r²SCAN+rVV10 run on Zn(10-10)/1L-InSe finished: shift of the vacuum level caused by the 2D overlayer = 0.0114 eV